DFT results

At the vdW-DF3-opt1 level, Pt8Ag (I4/mmm) shows a conventional cell volume (Z = 2) of 276.5 Å³ and a volume per atom of 15.36 Å³.
At the ωB97X level, Rb2AgIrF6 (No. 225) shows a volume of the unit cell of 688.5 Å³, a number of atoms in the cell of 40 and a volume per atom of 17.21 Å³.
According to r²SCAN+rVV10, Hf2ZnIn (No. 123) has a cell volume of 76.94 Å³ and a number of formula units Z of 1.
According to DFT-PBE, Hf3WO8 (No. 38) has a unit cell volume of 262.8 Å³ and a number of atoms in the cell of 24.